r2SCAN+rVV10 shifted to the HSE06 gap predicts that tetragonal BaAgTeF [P4/nmm] has a refractive index at 589 nm (E ⊥ c) of 2.69 and a n (E ∥ c, λ = 589 nm) of 2.57.
r2SCAN+rVV10 shifted to the HSE06 gap predicts that monoclinic Sn2TeS3 [C2/m] has a refractive index n along [010] at λ = 589 nm of 3.32, a n at 589 nm along the indicatrix axis 62° from the crystallographic c axis of 3.34 and an index of refraction at 589 nm along a principal axis tilted 18° from a of 3.55.
r2SCAN+U shifted to the HSE06 gap gives Mn3In2Sb3O14 [C2/m] a n at 589 nm along the indicatrix axis 14° from the crystallographic c axis of 2.01, an index of refraction at 589 nm along a principal axis tilted 20° from a of 2.07 and a refractive index n along [010] at λ = 589 nm of 2.08.
r2SCAN+rVV10 shifted to the HSE06 gap gives Na4SrSb2 [R-3m] a refractive index at 589 nm (E ⊥ c) of 3.69 and a n (E ∥ c, λ = 589 nm) of 3.68.